DFT results

Compound  Space group  Functional  Fermi-level density of states [per eV per atom]
CaPtGa₂  No. 63  r²SCAN  0.42